Computed values

Formula, Space group, System, Theory, Result
PtCuGa, "C2/m, No. 12", -, r2SCAN, real part ε1 of the complex permittivity for 633 nm light -9.7; ε″(633 nm) 12
Zn2TeS, "P-4m2, No. 115", at a temperature of 300 K, r2SCAN, lattice contribution to the thermal conductivity along a within one grain of size 100 nm 5.7 W m⁻¹ K⁻¹; lattice contribution to the thermal conductivity along b within one grain of size 100 nm 5.7 W m⁻¹ K⁻¹; lattice thermal conductivity along the c axis within a single 100 nm grain 4.1 W m⁻¹ K⁻¹
LiMgCrF6, "P-31c, No. 163", -, HSE06, calculated direct gap Eg^dir 5.97 eV
full-Heusler MnCo2Sn, -, -, LDA, orbital moment of the most magnetic element 0.027 μ_B
K2PuO3, "C2/m, No. 12", -, r²SCAN+U, magnitude of the Pu spin magnetic moment with spin-orbit coupling 3.45 μ_B; total spin mag. moment incl. SO coupling 3.86 μB per formula unit
HgZn3Te4, "Pmn2_1, No. 31", "antisite mercury on the zinc sublattice, 4b position, fractional coordinates 0.25, 0.34, 0.49, optimal growth conditions for forming the defect", r²SCAN+rVV10 with HSE06 band edges, formation energy with the Fermi level at midgap 0.07 eV
MgIr2Zn6, R-3m, -, r2SCAN, n(Ir 5d) per atom summed over filled states 8.6; occupied Ir 5d band center relative to the Fermi level -2.75 eV; n(Zn 3d) per atom summed over filled states 10; occupied Zn 3d band center relative to the Fermi level -7.85 eV
HfTi6In, "Amm2, No. 38", -, r2SCAN, calculated energy gap including spin-orbit interaction 0.00 eV
BaNbO2N, P4mm, electrons, HSE06 + spin-orbit coupling, 300 K Seebeck coefficient when doped to 1e+18 carriers per cubic centimeter -496 μV/K; 300 K Seebeck coefficient when doped to 1e+19 carriers per cubic centimeter -301 μV/K; 300 K Seebeck coefficient when doped to 1e+20 carriers per cubic centimeter -131 μV/K; 300 K Seebeck coefficient when doped to 1e+21 carriers per cubic centimeter -25 μV/K
Zr5In4Al, "P4/mmm, No. 123", -, r2SCAN, calculated electronic band gap 0.0 eV
LaCuSn, "P6_3/mmc, No. 194", n-type conduction, HSE06 + spin-orbit coupling, 900 K Seebeck coefficient when doped to 1e+18 carriers per cubic centimeter -23 μV/K; 900 K Seebeck coefficient when doped to 1e+19 carriers per cubic centimeter -23 μV/K; 900 K Seebeck coefficient when doped to 1e+20 carriers per cubic centimeter -24 μV/K; 900 K Seebeck coefficient when doped to 1e+21 carriers per cubic centimeter -30 μV/K
Ag2InSbSe4, Aem2, -, PBEsol, atomic volume 28 Å³/atom